At the r2SCAN+rVV10 level, MnGeOSe (P4/nmm) shows a number of 3d electrons per manganese atom in filled states of 5.3, a Mn 3d-band center vs. VBM (occupied states) of -3.01 eV, a number of 4s electrons per germanium atom in filled states of 1.7, a Ge 4s-band center vs. VBM (occupied states) of -6.91 eV, a number of 4p electrons per germanium atom in filled states of 1.4 and a Ge 4p-band center vs. VBM (occupied states) of -4.35 eV.
At the r2SCAN+rVV10 level, demicheleite-(I) (BiSI) (evaluated at temperature T = 600 K) shows a frequency at 50% cumulative lattice thermal conductivity of 33 1/cm and a frequency at 90% cumulative lattice thermal conductivity of 99 1/cm.
At the DFT-r2SCAN level, NaSrPd₄ (F4̄3m) shows a volume-normalized absorption cross section of a small nanosphere in water (400–700 nm) of 24 μm²/μm³ and a volume-normalized absorption cross section of a small nanosphere in water (700–1350 nm) of 4.5 μm²/μm³.
At the DFT-HSE06 level, F on O's site next to a vacancy of Ga in beta-Ga2O3 (C2/m) (remark: v_Ga can rearrange into a lower defect) shows a binding energy ((F_O-V_Ga) (q = +1) from F_O (q = +1) + V_Ga (q = 0), positive if bound) of 0.80 eV, a binding energy ((F_O-V_Ga) (q = 0) from F_O (q = +1) + V_Ga (q = -1), positive if bound) of 1.20 eV and a binding energy ((F_O-V_Ga) (q = -2) from F_O (q = +1) + V_Ga (q = -3), positive if bound) of 2.12 eV.
At the DFT-HSE06 level, LiAuO₂ (I4₁22) shows a calculated energy band gap of 3.24 eV.
According to DFT-r2SCAN, Bi4Se3O4 (Amm2) has an a of 8.361 angstrom, a b-axis lattice constant of 11.78 angstrom and a lattice parameter c of 13.30 angstrom.
According to DFT-r2SCAN, LaScPt2Zn (I-4m2) has a bulk modulus K of 108 GPa.
According to DFT-r2SCAN, ScHfTe₃ (Imm2) has a spin polarization of the current (negative for minority spin) of 0.00 %, a smallest unscreened plasma frequency for any polarisation direction of 2.21 eV, a free-carrier plasma frequency along the direction where it is highest of 3.92 eV, a ρ0λ of 24.9 10⁻¹⁶ Ω m², a resistivity–mean free path product along the most favorable axis of 17.0 10⁻¹⁶ Ω m² and a resistivity scaling figure of merit ρ0 × λ (worst axis) of 48.2 10⁻¹⁶ Ω m².